{"compound": "CsAlP₂TeS₆", "space_group": "C2, #5", "method": "r2SCAN+rVV10", "electron effective mass for density of states calculations [m_0]": 4.8, "NC (300 K) [cm⁻³]": 2.6e+20, "energy difference between the first and second conduction bands [eV]": 0.22, "hole effective mass [m_0]": 0.99, "valence-band density-of-states effective mass [m_0]": 3.6, "300 K effective density of valence-band states NV [cm⁻³]": 1.7e+20}